Calculated properties

Q: What does r2SCAN + spin-orbit coupling give for positive charge carriers (holes) in orthorhombic La$_2$SnO$_5$ in Pbam, no. 55?
A: The peak thermoelectric power factor per relaxation time at 300 K is 10 ×10¹⁰ W/(m K² s), the peak thermoelectric power factor per relaxation time at 600 K is 19 ×10¹⁰ W/(m K² s) and the peak thermoelectric power factor per relaxation time at 900 K is 23 ×10¹⁰ W/(m K² s).

Task: estimate the r2SCAN meta-GGA result for tetragonal Sr$_2$Au$_4$InAl$_3$ in P$\bar{4}$m2, no. 115.
Answer: reflectivity (450 nm) 67 %, reflectivity (550 nm) 74 %, reflectivity (633 nm) 68 % and reflectivity (650 nm) 68 %

Q: What does HSE06 hybrid DFT give for interstitial H in amorphous TeO2 (mean over sites) (remark: this method failed its lab check; a learned potential made the glass)?
A: The trap level E$_t$ − E$_v$ (0/+) is 3.07 eV, the trap depth E$_c$ − E$_t$ (0/+) is 0.85 eV, the trap level E$_t$ − E$_v$ (−/0) is 1.90 eV, the trap depth E$_c$ − E$_t$ (−/0) is 2.02 eV, the trap level E$_t$ − E$_v$ (−/+) is 2.48 eV and the trap depth E$_c$ − E$_t$ (−/+) is 1.44 eV.

Task: estimate the r2SCAN meta-GGA result for rhombohedral Zr$_3$TaZn$_8$ in R3m, no. 160.
Answer: partial DOS of Zr 4d states at E$_F$ per eV and Zr atom 0.70, partial DOS of Ta 5d states at E$_F$ per eV and Ta atom 1.07 and partial DOS of Zn 3d states at E$_F$ per eV and Zn atom 0.012